Computed values

formula, symmetry, method, result
LuPd3, Pm-3m, GGA-PBEsol, unit cell volume (Z = 1) 64.84 Å³; volume per atom 16.21 Å³
hexagonal Mg₃Pd₂CuGa₃, P-62m, AM05, unit cell volume 142.0 Å³; number of atoms in the cell 9; volume per atom 15.77 Å³
TaBr4Cl, P-1, r²SCAN, unit cell volume 393.8 Å³; number of formula units Z 2; volume per atom 32.82 Å³
orthorhombic K₂AgVS₄, Fddd, GGA-PBE, unit cell volume (64 atoms) 1750 Å³
trigonal MgGeN₂ (magnesium germanium nitride), P3m1, WC, unit cell volume (Z = 1) 48.13 Å³
YNi2GeAs, Fmm2, GGA-PBEsol, unit cell volume 310.4 Å³; number of formula units Z 4
orthorhombic MgLiVO₄, Cmcm, GGA-PBEsol, unit cell volume 299.7 Å³; number of atoms in the cell 28
YTiB4, P6/mmm, r²SCAN, unit cell volume 60.96 Å³; number of atoms in the cell 6
orthorhombic Zn₂CuAl, Cmmm, GGA-PBEsol, unit cell volume 109.5 Å³; number of formula units Z 2
BiMoO3, P21/c, r²SCAN+rVV10, unit cell volume 1187 Å³; number of atoms in the cell 80
tetragonal TaAuAl, I4mm, GGA-PBEsol, unit cell volume 97.55 Å³; number of atoms in the cell 6
tetragonal SrNbNO₂, P4mm, DFT-LDA, unit cell volume 65.75 Å³; number of atoms in the cell 5